{"compound": "LaZn2Al2", "space_group": "P4/mmm", "system": "on the lattice of SrZn2Al2", "method": "optPBE-vdW", "remark": "without LO-TO splitting", "ω_max(Γ) [1/cm]": 263}
{"compound": "orthorhombic intermetallic Y₃ZnAl", "space_group": "Cmcm", "method": "r2SCAN", "ρ × λ (worst axis) [×10⁻¹⁶ Ω m²]": 47.9}
{"compound": "orthorhombic calcium aluminum tin oxide (Ca₂Al₂Sn₂O₉)", "space_group": "Pbcn", "system": "magnesium replacing aluminum, in the growth environment that most promotes this defect", "method": "r2SCAN with HSE06 band edges", "defect formation energy of the -1 charge state for EF at the valence band edge [eV]": 3.85}
{"compound": "hexagonal beryllium monoxide (BeO)", "space_group": "P6₃mc", "system": "interstitial lanthanum diffusion, wurtzite, q = +3", "method": "r2SCAN", "3D migration energy barrier Em [eV]": 2.94}
{"compound": "triclinic C₃₀H₂₈N₂O₄S₄", "space_group": "P1̄", "method": "r2SCAN+rVV10", "E_above_hull [meV atom⁻¹]": 177, "energy of cohesion [eV/atom]": 4.99, "crystallographic density Dx [g/cm3]": 1.52}
{"compound": "Ti(SO4)2", "space_group": "R3", "method": "HSE06", "theoretical E_gap [eV]": 3.93}
{"compound": "monoclinic zirconium(IV) oxide", "space_group": "P2₁/c", "system": "pair made of silicon replacing zirconium and a vacancy on the zirconium sublattice", "method": "PBE0", "remark": "the host may rearrange around Si_Zr–v_Zr(0); Si_Zr–v_Zr(-4) may not be converged", "(0/4-) defect level above the top of the valence band [eV]": 2.07}
{"compound": "wurtzite zinc monoxide", "space_group": "P6₃mc", "system": "lanthanum replacing zinc", "method": "HSE06", "remark": "further charges may be stable", "(+/0) defect level below the bottom of the conduction band [eV]": 0.03}
{"compound": "orthorhombic LaNb₂O₆Cl", "space_group": "Pnma", "method": "r2SCAN", "bulk modulus B [GPa]": 113}
{"compound": "tetragonal calcium nickel rhodium silicide (Ca₂NiRhSi₂)", "space_group": "P4̄m2", "method": "r2SCAN", "N_3d(EF) of Ca in states/(eV·Ca atom)": 0.48, "N_3d(EF) of Ni in states/(eV·Ni atom)": 0.61, "N_4d(EF) of Rh in states/(eV·Rh atom)": 0.60, "N_3p(EF) of Si in states/(eV·Si atom)": 0.47}
{"compound": "LiFeV(PO4)2F2", "space_group": "P1", "method": "HSE06", "theoretical E_gap [eV]": 3.09}
{"compound": "tetragonal indium aluminum arsenide (In₂AlAs₃)", "space_group": "I4̄m2", "system": "Al–In exchange defect, charge: 0", "method": "r2SCAN+rVV10", "E_f (close antisite pair) [eV]": -0.09}